First-principles data

[PET-OMat-S (machine-learned potential)] rhombohedral In₂Al₅As₄Sb₃ (#160): unit cell volume (hexagonal axes, Z = 3) = 1173 Å³, volume per atom = 27.92 Å³
[r2SCAN+rVV10] tetragonal thallium palladium chloride (Tl₂PdCl₄) (#123): unit cell volume (Z = 1) = 207.3 Å³, volume per atom = 29.62 Å³
[HSE06] Zn2GaSbO6 (R3): unit cell volume (hexagonal axes, 30 atoms) = 312.9 Å³, volume per atom = 10.43 Å³
[MACE-MPA-0 (machine-learned potential)] tetragonal Cu-Au compound Cu₃Au₅ (#139): unit cell volume = 256.3 Å³, number of formula units Z = 2
[r2SCAN] orthorhombic lead niobium tungsten oxide (Pb₂NbW₂O₈) (#47): unit cell volume = 183.3 Å³, number of atoms in the cell = 13
[PBE] rhombohedral iron nickel sulfide (FeNi₄S₈) (#166) (remark: doubtful): unit cell volume (hexagonal axes, Z = 3) = 659.6 Å³
[r2SCAN] orthorhombic Pt-Ir-Ni-Al compound PtIrNi₂Al₄ (#25): unit cell volume = 103.1 Å³, number of atoms in the cell = 8, volume per atom = 12.88 Å³
[PBEsol] monoclinic Mn-Fe-Ni compound MnFe₂Ni₃ (#12) (remark: doubtful): unit cell volume (12 atoms) = 127.8 Å³
[PBEsol] Au6InSb (Pmm2): unit cell volume = 147.1 Å³, number of atoms in the cell = 8
[r2SCAN] cubic Li-Ta-Pt-Zn compound LiTaPtZn (#216): unit cell volume = 231.4 Å³, number of atoms in the cell = 16
[r2SCAN+rVV10] orthorhombic Mn₃In₂Al₄Te₇Se₅ (#25): unit cell volume (Z = 1) = 623.7 Å³
[PBEsol] Ni2AuSn (F-43m): unit cell volume = 232.7 Å³, number of atoms in the cell = 16
[PBE] Ca3Sc7Ge4Si4 (P1): unit cell volume (Z = 1) = 378.4 Å³
[PBEsol] tetragonal Ti-Mn-Zn-Al compound Ti₂MnZnAl₄ (#123): unit cell volume (8 atoms) = 116.0 Å³, volume per atom = 14.50 Å³
[r2SCAN] tetragonal Gd-Co-In compound GdCoIn₅ (#123): unit cell volume (7 atoms) = 155.3 Å³
[r2SCAN+rVV10] monoclinic sulphur tetrafluoride (#13): unit cell volume (10 atoms) = 159.9 Å³